First-principles data

formula	space group	system	theory	result
Ag₂Mg₃Rh	P4/mmm	-	r2SCAN	single-crystal elastic constant C11 131 GPa; single-crystal elastic constant C12 60.6 GPa; single-crystal elastic constant C13 68.2 GPa; single-crystal elastic constant C33 97.3 GPa; single-crystal elastic constant C44 59.3 GPa; single-crystal elastic constant C66 55.3 GPa
(001)-oriented AsS₃Sb surface	Pnma	top layer S, then AsS, from the bulk band edges	HSE06	surface electron affinity 3.90 eV